First-principles data

We ran DFT-r2SCAN on a random alloy of Cu2Hg0.75Mn0.25SiS4 [Pmn21] and found that its mean sizes of spin moments in atomic spheres (Mn) is 4.20 μB.
We ran r²SCAN+U on a random substitutional alloy of W0.5Rh0.5O2 [P42/mnm] and found that its mean sizes of spin moments in atomic spheres (Rh) is 0.08 μB and its mean sizes of spin moments in atomic spheres (W) is 0.51 μB.
When a random substitutional alloy of Ni0.875Sn0.125O [Fm-3m] is calculated with r²SCAN+U, the mean sizes of spin moments in atomic spheres (Ni) is 1.64 μB.
When a random alloy of Hf0.857W0.143Se2 [P-3m1] is calculated with r²SCAN+rVV10, the mean sizes of spin moments in atomic spheres (W) is 0.45 μB.
When a random substitutional alloy of Co0.25Ga0.75Pt3 [Pm-3m] is calculated with DFT-r2SCAN, the mean sizes of spin moments in atomic spheres (Co) is 2.39 μB and the mean sizes of spin moments in atomic spheres (Pt) is 0.09 μB.